Calculated properties

compound	symmetry	method	cell volume [Å³]	number of formula units Z
caesium hydride	P-6m2	r²SCAN+rVV10	60.44	1